Computed values

silicon diselenide (space group Fdd2) by r²SCAN+D4 -> magnetic moment 0.00 μB per formula unit
Ba2Zr7O16 (space group R-3) by hybrid DFT (HSE06) -> magnetic moment per formula unit 0.00 μB
Co6BGe2 (space group P-62m) by PBEsol+SOC (remark: another spin order may be lower) -> magnetic moment 5.26 μB/formula unit
Cu3MnTe4 (space group P-43m) by DFT (r2SCAN) (remark: the magnetic order is undecided) -> total magnetic moment 2.76 μB per formula unit
NaNiHP2O7 (space group P-1) by r²SCAN+U -> net moment 0.00 μB per formula unit
BaPb26Se27 (space group Fm-3m) by HSEsol -> net magnetic moment per formula unit 0.00 μB
LiLa2NbO6 (space group P21/c) by DFT (r2SCAN) -> net moment 0.00 μB per formula unit
Ni4PdPt3 (space group I4/mmm) by HSEsol (remark: another spin order may be lower) -> magnetic moment 5.96 μB per formula unit